Calculated properties

Mg3Ag2P2S in P4/mmm (at 16 GPa) was studied in PBEsol, where its theoretical band gap E$_{g}$ equals 0.0 eV. Within r²SCAN+rVV10, O$_{2}$Si in I$\bar{4}$3m is found to have a formation enthalpy of -3.0 eV per atom. In experiments on O2Si (alpha quartz, P3121), the formation enthalpy is -910.94 kJ/mol.